Calculated properties

HoAu2Si2 (I4/mmm)
functional: r²SCAN
reflectance at 450 nm: 50 %
reflectance at 550 nm: 50 %
reflectance at 633 nm: 47 %
reflectance at 650 nm: 47 %